Computed values

hybrid DFT (HSE06) run on Cu2PS4 (I-42m) finished: computed gap of one spin = 3.28 eV
hybrid DFT (HSE06) run on Tl3ScPa2Te6 (C2/m) finished: computed gap of one spin = 1.44 eV
hybrid DFT (HSE06) run on Mn2Se3 (C2/m) finished: computed gap of one spin = 2.00 eV
hybrid DFT (HSE06) run on GdNi7O12 (Im-3) finished: computed gap of one spin = 3.10 eV
hybrid DFT (HSE06) run on Ag3TcI2F6 (P-1) finished: computed gap of one spin = 3.09 eV
hybrid DFT (HSE06) run on Cs2KMnI6 (P-3m1) finished: computed gap of one spin = 3.95 eV
hybrid DFT (HSE06) run on Mo3Se3I (R-3) finished: computed gap of one spin = 1.98 eV
hybrid DFT (HSE06) run on Ba4TaP4 (P4_2/nmc) finished: computed gap of one spin = 1.68 eV
hybrid DFT (HSE06) run on Na2Tl2IrO6 (C2/m) finished: computed gap of one spin = 1.54 eV
hybrid DFT (HSE06) run on EuMgGe (Pnma) finished: computed gap of one spin = 0.44 eV
hybrid DFT (HSE06) run on Ag7BiF12 (R-3) finished: computed gap of one spin = 3.75 eV
hybrid DFT (HSE06) run on CaAg3Ni4O12 (Im-3) finished: computed gap of one spin = 2.61 eV
hybrid DFT (HSE06) run on Tl3Cr2USe6 (C2/m) finished: computed gap of one spin = 1.23 eV
hybrid DFT (HSE06) run on Cu6ScO8Cl (Fm-3m) finished: computed gap of one spin = 2.55 eV
hybrid DFT (HSE06) run on Sr7CaCo2Fe6O24 (Amm2) finished: computed gap of one spin = 1.24 eV
hybrid DFT (HSE06) run on Ca2NiO4 (I4/mmm) finished: computed gap of one spin = 2.10 eV